Calculated properties

With PET-OMat-S (machine-learned potential), we obtain for USbBi (space group P4/nmm) (+3.6% biaxial strain in the (001) plane) a volume of 30.4 Å³ per atom.
With optPBE-vdW, we obtain for COS (space group R3m) (at 8 GPa) a volume of 14.9 Å³ per atom.
With r2SCAN, we obtain for SrLaPt2 (space group Amm2) a volume of 25.7 Å³ per atom.
With PBEsol, we obtain for tetragonal Cu$_{2}$HgPbTe$_{4}$ (space group I$\bar{4}$2m, no. 121) a volume of 30.3 Å³ per atom.